Computed values

[DFT-HSE06] BaSO₄ (Imma): magnetic moment per formula unit = 0.00 μB
[DFT-r2SCAN] NbGdO₄ (P2/c): magnetic moment per formula unit = 0.00 μB